compound  symmetry  method  result
Sn3P4  P-43m  DFT-LDA  unit-cell volume 165.1 Å³; number of atoms in the cell 7
CF5NS2  P-1  MACE-MPA-0+D3(BJ) (machine-learned potential)  unit-cell volume 263.6 Å³; number of formula units Z 2
Ca2MoO4  Fd-3m  r²SCAN  unit-cell volume (56 atoms) 785.1 Å³; volume per atom 14.02 Å³
RhSr2Zn  Amm2  vdW-DF2  unit-cell volume (Z = 2) 239.7 Å³